First-principles data

Crystal & Symmetry & System & Method & Remark & Result \\
\hline
Al(F) alloy at 600 K & - & - & r²SCAN & - & ΔG_seg at grain boundaries -0.747 eV; E_seg at the most stable site -0.688 eV; solute misfit volume 4.63 Å3 \\
RbSmO2 & R-3m & C on O's site & r2SCAN with HSE06 band edges & further charges may be stable & emission FWHM at 300 K for electron capture in charge state +1 0.55 eV \\
Au2SbTe & No. 160 & - & r²SCAN & - & ρλ figure of merit along the worst transport axis 14.4 ×10⁻¹⁶ Ω m² \\
Pb2LaNaO6 & No. 123 & - & revTPSS & - & mean density of states in a window of roughly ±0.2 eV centred on EF 0.195 states/eV per atom \\
ordered PtS0.5Se1.5 & No. 6 & two-dimensional structure, 2 ML & r2SCAN+rVV10 & - & cleaving energy 0.39 J m-2 \\
FeCu2Al3 & P4/mmm & - & r²SCAN & - & average partial charge on iron by Bader partitioning -2.32 e; average partial charge on copper by Bader partitioning -1.33 e; average partial charge on aluminum by Bader partitioning 1.66 e \\
Ca8AsP3I4 & No. 166 & P vacancy & r2SCAN+rVV10 with HSE06 band edges & further charges may be stable & emission FWHM at 300 K for electron capture in charge state +2 0.36 eV \\
LaSr3As3 & No. 198 & - & r2SCAN+rVV10 & - & energy above the convex hull 0.0 meV per atom; cohesive energy (E_coh) 4.26 eV atom⁻¹; mass density 5.06 g cm⁻³ \\